DFT results

Compound  Space group  System  Functional  Remark  Result
(NO2)NbF6  Cmmm  -  r2SCAN+rVV10  -  net spin moment 0.00 μ_B/atom
Ca4NiO3  P4mm  -  DFT (LDA)  -  heat of formation -2.43 eV atom⁻¹
defect chalcopyrite CdGa2Se4  I-4  holes  r2SCAN + spin-orbit coupling  -  S at carrier concentration 1e+18 cm⁻³ and T = 600 K 663 μV K⁻¹; S at carrier concentration 1e+19 cm⁻³ and T = 600 K 466 μV K⁻¹; S at carrier concentration 1e+20 cm⁻³ and T = 600 K 280 μV K⁻¹; S at carrier concentration 1e+21 cm⁻³ and T = 600 K 124 μV K⁻¹
NaYAs2O7  C2  -  r2SCAN shifted to the HSE06 gap  -  589 nm refractive index along an indicatrix axis inclined at 21° to a 1.69; principal refractive index at 589 nm (axis inclined 33° to c) 1.70; refractive index at 589 nm for light polarized along b 1.71
Ca6Ag2NS  P21/c  -  r2SCAN+rVV10  -  Vzz(Ag) -4.92 ×10²¹ V/m²; ηQ(Ag) 0.43; Vzz(N) -0.36 ×10²¹ V/m²; ηQ(N) 0.36; magnitude of e²qQ/h at the N site 0.178 MHz; highest N NQR frequency 0.149 MHz
LaY4As5  C2/m  -  r2SCAN+rVV10  -  Vzz(La) 0.31 ×10²¹ V/m²; ηQ(La) 0.98; magnitude of e²qQ/h at the La site 1.54 MHz; highest La NQR frequency 0.295 MHz
VNiZn2  P4/mmm  -  DFT-r2SCAN  -  dNN(Ni–Zn) 2.49 Å; shortest V–V distance 2.66 Å
Pt2Ga3 on InGaAs2(001)  -  -  r2SCAN with HSE06 band edges  this method failed its lab check  ΦBn 0.00 eV; ΦBp 0.52 eV